Calculated properties

| compound | space group | theory | result |
|---|---|---|---|
| TaHgS2 | R-3m | GGA-PBEsol | cell volume (hexagonal axes) 248.1 Å³; number of atoms in the cell 12 |
| NaLi3Pt2Bi2 | P-4m2 | r²SCAN | cell volume 144.8 Å³; number of formula units Z 1 |
| Nb2RuNiSn2 | I-42d | MACE-MPA-0 (machine-learned potential) | cell volume (24 atoms) 458.0 Å³ |
| PdTl2F6 | P-3m1 | GGA-PBEsol | cell volume 142.1 Å³; number of atoms in the cell 9; volume per atom 15.79 Å³ |
| ZnS | P3m1 | r²SCAN | cell volume 939.8 Å³; number of atoms in the cell 48 |
| Mn4(C2O4)(PO4)2·2H2O | P21/c | r2SCAN+U+rVV10 | cell volume 595.4 Å³; number of atoms in the cell 52; volume per atom 11.45 Å³ |
| Hf3WAl8 | R3m | r²SCAN | cell volume (hexagonal axes, 36 atoms) 590.4 Å³ |
| TiSiC2 | P-4m2 | MACE-MPA-0 (machine-learned potential) | cell volume 94.47 Å³; number of atoms in the cell 8; volume per atom 11.81 Å³ |